Computed values

Task: estimate the revPBE+D3(BJ) result for beta-cristobalite-type germanium(IV) oxide (No. 122).
Answer: conventional cell volume (12 atoms) 185.7 Å³

Q: What does rVV10 give for WAs (No. 129)?
A: The conventional cell volume is 67.22 Å³ and the number of atoms in the cell is 4.

Q: What does r2SCAN+rVV10 give for Ba2TeCl2 (No. 164)?
A: The conventional cell volume is 183.1 Å³ and the number of formula units Z is 1.

Task: estimate the optB88-vdW result for CaLi4Sb2 (No. 166).
Answer: conventional cell volume (hexagonal axes, 21 atoms) 461.5 Å³ and volume per atom 21.98 Å³

Q: What does DFT-PBEsol give for LaGa2 (P6/mmm)?
A: The conventional cell volume (3 atoms) is 69.15 Å³.

Q: What does DFT-PBEsol give for calcium thioaluminate (No. 97)?
A: The conventional cell volume (Z = 2) is 295.8 Å³.

Task: estimate the DFT-r2SCAN result for Au2CaSrP2 (No. 44).
Answer: conventional cell volume 528.8 Å³ and number of formula units Z 4

Task: estimate the AM05 result for AgMo (No. 65).
Answer: conventional cell volume (Z = 2) 63.39 Å³

Task: estimate the DFT-PBEsol result for TaVO5 (I4mm).
Answer: conventional cell volume (14 atoms) 237.7 Å³

Task: estimate the MACE-MPA-0 (machine-learned potential) result for AlGaBP3 (No. 156).
Answer: conventional cell volume 106.7 Å³, number of formula units Z 1 and volume per atom 17.78 Å³

Task: estimate the DFT-PBEsol result for ScRuSi (P-62m).
Answer: conventional cell volume 135.5 Å³, number of atoms in the cell 9 and volume per atom 15.05 Å³

Task: estimate the DFT-PBEsol result for Zn3CaSe4 (No. 6).
Answer: conventional cell volume 200.2 Å³, number of atoms in the cell 8 and volume per atom 25.02 Å³